DFT-r2SCAN predicts that zinc-blende HgSe in F-43m has an a-axis lattice constant of 6.184 Å, a crystal density of 7.854 g/cm³, an average nearest-neighbour interatomic distance of 2.678 Å, a shortest Hg–neighbor distance in the first coordination shell of 2.678 Å and a maximum distance from Hg to its first-shell neighbors of 2.678 Å. In the lab, it shows a = 6.085 Å and a density of 8.25 g/cm³ (sphalerite).
GLLB-SC predicts that Ag1 C1 N1 O1 in #63 (at 8 GPa) has a hole effective mass m<sub>h</sub>* harmonically averaged over directions of 0.971 m₀.
DFT-HSE06 predicts that ordered Cd<sub>0.75</sub>Zn<sub>0.25</sub>S<sub>0.5</sub>Te<sub>0.5</sub> in #156 (at 1.5 GPa) has a dilatation ΔV/V of -2.810 %.
DFT-r2SCAN gives the Ti-V-Mo compound TiVMo in #156 a V/N of 15.2 Å^3/atom.
HSE06 + spin-orbit coupling predicts that the junction between Al<sub>0.875</sub>Ga<sub>0.125</sub>As<sub>0.1875</sub>Sb<sub>0.8125</sub> and GaAs<sub>0.125</sub>Sb<sub>0.875</sub>, strained to GaSb (110) has a conduction band discontinuity ΔE<sub>c</sub> (positive if higher in the second layer) of -0.602 eV, a valence band discontinuity ΔE<sub>v</sub> (positive if higher in the first layer) of -0.451 eV, a calculated energy gap of the first layer of 1.443 eV and a calculated energy gap of the second layer of 0.390 eV.
r2SCAN+rVV10 gives the Ba-Pt-Al compound Ba<sub>2</sub>Pt<sub>2</sub>Al in #166 an unscreened free-electron (Drude) plasma energy of 3.43 eV, a smallest eigenvalue of the unscreened plasma frequency tensor of 1.83 eV, a lowest bulk plasmon energy of 7.27 eV, a plasmonic figure of merit −ε′/ε″ at 633 nm of 0.14, an absorptance averaged over the solar spectrum in the opaque limit of 47 % and a luminous transmittance of a 10 nm thick film of 42 %.
DFT-PBEsol gives MgZrRuRh in P4mm a softest optical mode frequency at q = 0 (negative if unstable) of 132.4 cm^-1, a ρ<sub>ph</sub>(300 K) in the ab plane of 8.508 μΩ cm, a phonon-limited electrical resistivity ρ<sub>c</sub> at 300 K of 7.186 μΩ cm, an e-ph coupling constant of 0.165 and a mean free path l<sub>e</sub> of conduction electrons at 300 K of 17.17 nm.
r2SCAN+rVV10 predicts that Ag1 At1 In2 Te3 in #8 has a hole effective mass along the b axis of 0.21 m₀, a hole effective mass at 3° from the normal to the ab plane of 1.2 m₀ and a hole mass 3° off the a-axis of 16 m₀.